First-principles data

When K2NiF4-type calcium orthosilicate is calculated with r2SCAN, harmonic, the lowest zone-centre optical mode frequency calculated with r2SCAN (negative if imaginary) is 202 cm⁻¹, the frequency of the top phonon branch at Γ at the r2SCAN level, ignoring LO-TO splitting is 742 cm⁻¹, the lowest cell-doubling phonon frequency (r2SCAN, negative if imaginary) is 115 cm⁻¹, the r2SCAN imaginary soft-mode frequency (most negative value, 0 if none) is 0 cm⁻¹, the maximum phonon frequency (r2SCAN) is 879 cm⁻¹ and the phonon DOS centroid (r2SCAN) is 404 cm⁻¹. When monoclinic C4Hf8N3 (C2/m) is calculated with r2SCAN, the lightness (L*) is 74, the color coordinate a* is -2, the yellowness (b*) is 10 and the C* value in CIELAB color space is 11. We ran r2SCAN+rVV10 on triclinic C20H26N4O6 (P-1) and found that its [1−10] hole mass is 19 m_0. We ran r2SCAN on monoclinic Cs2S14Sn (P2_1/c) and found that its r²SCAN energy gap without spin-orbit interaction is 1.79 eV. In experiments on it, the band gap is 2.44 eV. We ran r2SCAN on monoclinic AgCaO4V (P2_1/m) (remark: elastically unstable) and found that its elastic modulus c44 is -1.0 GPa, its elastic modulus c55 is 5.9 GPa, its elastic modulus c66 is -6.9 GPa, its elastic modulus c15 is -3.7 GPa, its elastic modulus c25 is 4.3 GPa and its elastic modulus c35 is 14.6 GPa. When monoclinic GeInNaS3 (P2_1/m) is calculated with r2SCAN+rVV10 shifted to the HSE06 gap, the refractive index extrapolated to infinite wavelength is 2.63, the high-frequency dielectric constant ε∞ is 6.91, the optical constant n at 589 nm is 2.93, the long-wavelength refractive-index anisotropy is 0.389, the double refraction for 589 nm light is 0.715 and the direct optical absorption onset E_onset at 1 μm⁻¹ is 1.87 eV. We ran r2SCAN+rVV10 on YBr2F (P63/mmc) and found that its electron DOS mass mde is 1.6 m_0, its NC (300 K) is 5.2e+19 per cm³, its spacing of the two lowest CBs is 0.00 eV, its effective mass of a hole (m*h) is 1.2 m_0, its density of states effective mass of holes is 1.9 m_0 and its effective density of states in the valence band at 300 K is 6.7e+19 per cm³. We ran r2SCAN+rVV10 on the hexagonal SrCuAs(0001)/orthorhombic Ag3PS4(010) interface and found that its work per unit area to separate the interface into two free surfaces is 0.91 J/m^2, its shortest distance across the interface is 2.80 Å and its dipole-induced potential shift at the interface is -2.63 eV.